DFT results

Crystal, Symmetry, Case, Theory, Remark, Result
Sb6As2Te3, R-3m, (0001) surface, r²SCAN+D4, -, specific surface energy 0.20 J m-2
Ba2CuZnO2Se2, P3m1, -, r2SCAN meta-GGA, -, E_f -1.74 eV atom⁻¹
tetragonal Na2PdH2, I4/mmm, -, HSE06 + spin-orbit coupling, -, intrinsic thermopower at 300 K -31 μV/K; intrinsic thermopower at 600 K -50 μV/K; intrinsic thermopower at 900 K -59 μV/K
hexagonal W2Re2CN, P-6m2, -, "Meep, on r²SCAN", -, wire-grid extinction ratio (ER) at λ = 365 nm 59.4 dB; WGP transmittance at 365 nm 57 %
tetragonal Hf3ZrFe4, I4/mmm, I4/mmm order with 50% unlike pairs, DFT-LDA, doubtful: it includes the strain energy of another functional's geometry, E_f -0.36 eV atom⁻¹
tetragonal UCuPO, P4/nmm, -, MS-PBEl, -, magnetic moment per atom 0.49 μB/atom
tetragonal BaPd2In2, I4/mmm, -, r2SCAN meta-GGA, -, R at λ = 450 nm 41 %; R at λ = 550 nm 62 %; R at λ = 633 nm 70 %; R at λ = 650 nm 70 %
orthorhombic Ba2AuHfTe5, Cmc21, -, r²SCAN+rVV10, -, atomic volume 33.6 Å³ per atom
cubic HfZn, Pm-3m, -, r²SCAN+rVV10, -, E_f -0.24 eV atom⁻¹
orthorhombic Ba4RhIr2O10, Cmc21, -, HSE06 hybrid DFT, -, highest Ir on-site moment magnitude within atom-centered spheres 0.57 μ_B; highest O on-site moment magnitude within atom-centered spheres 0.14 μ_B
trigonal Cs2PdTeO6, P-3m1, "neutral Kr at an interstitial site (Kr_i), 30-atom cell, from the pure elements", DFT-LDA, doubtful: it includes the strain energy of another functional's geometry, E_form 1.23 eV
tetragonal KAu2O4, I41/a, -, r2SCAN meta-GGA, -, resistivity–mean free path product along the worst axis 55.7 ×10⁻¹⁶ Ω m²; current spin polarisation P -100 %
sulvanite Cu3VS4, P-43m, "V on Cu's site, in the growth that favours it most", r²SCAN with HSE06 band edges, -, "formation energy (charge +2, Fermi level at VBM) 1.28 eV; formation energy (charge +1, Fermi level at VBM) 0.59 eV; formation energy (charge 0, Fermi level at VBM) 1.45 eV; formation energy (charge -1, Fermi level at VBM) 3.17 eV"
cubic HfCl, Fm-3m, -, r2SCAN meta-GGA, -, magnetic moment per atom 0.00 μB/atom
orthorhombic ScZrAu, Cmcm, -, r2SCAN meta-GGA, -, logarithmic derivative of the magnetic moment with respect to volume 3.54; bulk modulus 95.6 GPa
orthorhombic MgPdAl2, Cmcm, -, r2SCAN meta-GGA, -, free-carrier plasma frequency 5.97 eV; Fermi-surface rms average of vF 8.93 ×10⁵ m/s; figure of merit ρ0λ 13.1 ×10⁻¹⁶ Ω m²; plasma frequency along the direction where it is lowest 4.60 eV; largest principal plasma frequency 6.68 eV; ρλ product along the best axis 11.0 ×10⁻¹⁶ Ω m²
tetragonal ThNAt, P4/nmm, -, r²SCAN+rVV10 shifted to the HSE06 gap, -, "E_onset (direct absorption, α = 1/μm) 4.07 eV; calculated offset of the absorption onset above the band gap 0.53 eV; E_onset (direct absorption, α = 10/μm) 4.31 eV; optical absorption coefficient for vertical transitions at a wavelength of 589 nm 0.00 per μm; η_max of an ideal 0.5 μm thick solar cell (direct transitions only) 0.1 %"
orthorhombic Sc2CrC3, Pbam, "(1 3 1)-oriented surface, outermost layer C, subsurface CrC2", r2SCAN meta-GGA, -, vacuum work function 3.58 eV
monoclinic Hf3O3N2, Cm, "substitutional Mn impurity at the Hf site (Mn_Hf), site 2a at 0.05 0 0.68, in the growth that favours it most", r²SCAN with HSE06 band edges, -, "formation energy (charge -3, Fermi level at VBM) 12.10 eV"
triclinic InV2O6, P-1, -, r²SCAN+U, -, shear modulus μ 68.0 GPa; E-modulus 176 GPa; transverse contraction ratio 0.29; density ρ 5.04 g/cc; bulk modulus 137 GPa; AU 0.47
hexagonal Sc3RhIn3Sn2, P-62m, -, r2SCAN meta-GGA, -, E_f -0.60 eV atom⁻¹
Mg2ScZn, F-43m, -, MS2, -, atomic volume 19.5 Å³ per atom
rhombohedral KYSe2, R-3m, -, r²SCAN+rVV10, -, E_f -2.06 eV atom⁻¹
rhombohedral MgLa2SiO6, R-3, -, HSE06 hybrid DFT, -, E_f -3.33 eV atom⁻¹